First-principles data

AlGe (P4/mmm, #123) by r2SCAN → magnetic moment 0.00 μB/formula unit
PuSi₃ (P4/mmm, #123) by r²SCAN-L → total magnetic moment 0.00 μB per formula unit
Zr₂NiS₄ (Pm, #6) by r2SCAN → total moment μ_tot 0.00 μB per formula unit
MoIr₂O₆ (P4₂/mnm, #136) by r2SCAN → magnetic moment 0.00 μB/formula unit
Co₅Lu (P6/mmm, #191) by WC → total spin moment per formula unit 7.11 μB
AlInZnO₄ (Cmcm, #63) by HSE06 → total magnetic moment 0.00 μB/formula unit
NbTaZr₂B₄ (Pmm2, #25) by r2SCAN → total spin moment 0.00 μB/formula unit
Co3Al2Si3O12 (Ia-3d) by rev-vdW-DF2 (remark: in its own antiferromagnetic order) → magnetic moment per formula unit 0.00 μB
AlNi₂Er₂ (Immm, #71) by PBEsol (remark: other calculations of this phase find no net moment) → total magnetic moment 5.06 μB per formula unit
Fe3Co2PtNi6 (Pm) by r2SCAN (remark: another spin order may be lower) → total spin moment per formula unit 16.92 μB
PbRbF₃ (R3c, #161) by PBEsol → magnetic moment per formula unit 0.00 μB
Ir4Si3 (Ia-3d) by r2SCAN → magnetic moment per formula unit 0.00 μB